First-principles data

r2SCAN+rVV10 predicts that Sb1 Sn4 Te3 (I4/mmm, #139) has a states at the Fermi level of 0.41 per eV per atom.